Calculated properties

crystal & symmetry & theory & result \\
\hline
laitakarite (Bi4Se3) & R-3m & HSE06+D3(BJ) & cell volume (hexagonal axes) 603.1 Å³; number of formula units Z 3 \\
hexagonal LiPo & P-6m2, No. 187 & r2SCAN+rVV10 & cell volume V 55.12 Å³; number of atoms in the cell 2 \\
orthorhombic FeBaTe₃ & Cmcm, No. 63 & r²SCAN & volume of the unit cell 710.8 Å³; number of formula units Z 4 \\
LaSc3 & P-6m2 & r²SCAN & unit-cell volume (Z = 1) 110.7 Å³ \\
rhombohedral NiKAsO₄ & R-3, No. 148 & GGA-PBE & unit cell volume (hexagonal axes, 42 atoms) 638.4 Å³ \\
tetragonal Ga₃AgP₂Se₂ & P-4m2, No. 115 & LDA & unit cell volume (Z = 1) 172.4 Å³ \\
InGaAlSb3 & Imm2 & GGA-PBEsol & unit-cell volume 369.0 Å³; number of atoms in the cell 12 \\
NaHZnP2O7 & P-1 & GGA-PBE & unit cell volume 271.6 Å³; number of formula units Z 2 \\